Calculations on BiScO3 (space group R3m) with PBE yield a unit cell volume (hexagonal axes) of 226.0 Å³ and a number of atoms in the cell of 15.

With PBEsol, we obtain for PtNiSi (space group F-43m) a unit cell volume of 164.4 Å³ and a number of formula units Z of 4.

With HSE06+D3, we obtain for PtTeO3 (space group C2/m) a unit cell volume (Z = 4) of 259.6 Å³.

Calculations on Mg2InVO6 (space group R3) with WC yield a unit cell volume (hexagonal axes, 30 atoms) of 323.9 Å³ and a volume per atom of 10.80 Å³.

Calculations on CaAg2Sn (space group Fm-3m) with r2SCAN yield a unit cell volume (Z = 4) of 343.8 Å³ and a volume per atom of 21.49 Å³.

With HSE06, we obtain for Au2AgSn4 (space group R-3m) a unit cell volume (hexagonal axes) of 505.3 Å³ and a number of atoms in the cell of 21.

Calculations on GeSeO (space group P31) with PBEsol yield a unit cell volume of 186.4 Å³, a number of atoms in the cell of 9 and a volume per atom of 20.71 Å³.

Calculations on Pd9Cu2Ag (space group P4/mmm) with r2SCAN yield a unit cell volume (Z = 1) of 174.8 Å³.